First-principles data

| crystal | symmetry | method | B0 [GPa] |
|---|---|---|---|
| tetragonal BaGa3Ge (barium gallium germanide) | I4mm | r2SCAN meta-GGA | 54 |
| trigonal RbGeIO6 | P312 | r2SCAN meta-GGA | 62 |